First-principles data

When BaAlH₅ in Pna2₁ (at T = 300 K) is calculated with r2SCAN, the lattice thermal conductivity is 2.4 W/(m K), the isotopically pure lattice thermal conductivity is 2.4 W/(m K), the lattice thermal conductivity in 100 nm grains is 1.8 W/(m K), the lattice thermal diffusivity is 1.5 mm²/s, the isochoric heat capacity is 1.61 MJ/(m³ K) and the heat capacity weighted anharmonic linewidth percent of frequency is 3.9.
We ran r2SCAN on the (10-10) surface of TmCuSi in P63/mmc (ending in CuSi over 2 Tm) and found that its surface energy is 2.03 J/m².
When RbTl₃Br₆ in P2₁/c is calculated with r2SCAN+rVV10, the energy above hull is 31 meV/atom, the cohesive energy is 2.69 eV/atom, the density is 5.61 g/cm³ and the formation energy with spin-orbit coupling is -0.968 eV/atom.
We ran r2SCAN + SOC on p-type conduction in Ba₃(BO₃)As in P6₃/mmc and found that its Seebeck coefficient at 300 K (doping 1e+18 per cm³) is 642 μV/K, its Seebeck coefficient at 300 K (doping 1e+19 per cm³) is 443 μV/K, its Seebeck coefficient at 300 K (doping 1e+20 per cm³) is 245 μV/K and its Seebeck coefficient at 300 K (doping 1e+21 per cm³) is 55 μV/K.